DFT-PBEsol gives CaPb2SnTe4 (No. 10) (+2.4% uniaxial strain along [001]) a lowest optical phonon at the zone centre (negative if imaginary) of 20.66 cm⁻¹.

DFT-r2SCAN predicts that a Ti3WIr2(130) slab (No. 65) (Ti (out of 3 Ti) termination above WIr2) has a work function of 3.65 eV.

DFT-r2SCAN predicts that AlCmO3 (No. 167) (at 600 K) has a lattice thermal conductivity of 3.5 W/(m K), an isotopically pure lattice thermal conductivity of 3.5 W/(m K), a lattice thermal conductivity in 100 nm grains of 3.3 W/(m K), a lattice thermal diffusivity of 0.98 mm²/s, an isochoric heat capacity of 3.61 MJ/(m³ K) and a heat capacity weighted anharmonic linewidth percent of frequency of 5.4.

DFT-HSE06 gives FrMnGaF6 (No. 74) a sizes of the largest moments within atomic spheres (Mn) of 4.23 μB.